With r²SCAN, we obtain for La on 6H-SiC(0001) an areal energy density of the interface of 0.45 J/m^2.